According to r2SCAN+rVV10, Rb3Ag2CaBr9 (No. 164) has a reflectance at 450 nm of 3 %, a reflectance at 550 nm of 13 %, a reflectance at 633 nm of 12 % and a reflectance at 650 nm of 10 %.